DFT results

r²SCAN with HSE06 band edges predicts that P incorporated on the O sublattice (PO) in m-hafnia (Wyck. 4e, frac. coords 0.43 0.17 0.66, defect's lowest-energy growth limit) (remark: further charges may be stable) has a formation energy with Fermi level at valence band top (charge +3) of -4.63 eV, a formation energy with Fermi level at valence band top (charge +2) of -1.63 eV, a formation energy with Fermi level at valence band top (charge +1) of 0.86 eV, a formation energy with Fermi level at valence band top (charge 0) of 4.36 eV and a formation energy with Fermi level at valence band top (charge -1) of 7.58 eV.